We ran r2SCAN meta-GGA on rhombohedral MoTaTiB7 (No. 166) and found that its unit cell volume (hexagonal axes) is 520.2 Å³ and its number of formula units Z is 6.